We ran GW (G0W0 from HSE06) on Ba3O9Ti2Zr (P-3m1) and found that its calculated smallest direct gap is 4.180 eV.

When BiLaNa2Te4 (P2/m) is calculated with HSE, the calculated smallest direct gap is 2.034 eV.

We ran HSE on ordered Mg0.4Hg0.6Te (I-4m2) (under biaxial strain of +1.6% in the (001) plane) and found that its calculated smallest direct gap is 0.989 eV, its energy relative to the unstrained cell is 2.234 meV/atom and its mean in-plane stress, positive in tension is 0.638 GPa.

We ran DSH+SOC on AuBa2ClO2 (R-3m) (under biaxial strain of -1% in the (11-20) plane) and found that its calculated smallest direct gap is 4.951 eV.

We ran DD-RSH-CAM on ordered BeMgSe1.5Te0.5 (R3m) (+1% [1-100] uniaxial strain) and found that its calculated smallest direct gap is 2.613 eV.

When Pt2SSe5Zr (P3m1) is calculated with HSE, the calculated smallest direct gap is 1.331 eV.

We ran HSE on Mg3N2 (P-3m1) (under biaxial strain of -1.5% in the (11-20) plane) and found that its calculated smallest direct gap is 2.950 eV, its hole mass (harmonic mean over directions) is 0.483 m_e, its energy relative to the unstrained cell is 3.485 meV/atom and its mean in-plane stress, positive in tension is -3.321 GPa. As measured, unstrained Mg3N2 (anti-bixbyite, Ia-3) has a band gap of 2.8 eV.

We ran HSE06+D3(BJ) on I7Nb3Te (P3m1) (+1.6% [11-20] uniaxial strain, lateral dimensions fixed) and found that its calculated smallest direct gap is 1.200 eV.

When GaInAl2N4 (C2/m) is calculated with WC, the calculated smallest direct gap is 2.168 eV.

We ran HSE on the Al2Cs2P2S (010) surface (C2/m) (t_film = 7.9 Å) and found that its calculated smallest direct gap is 2.396 eV.

We ran mTASK on InO2Rb (R-3m) and found that its calculated smallest direct gap is 4.185 eV.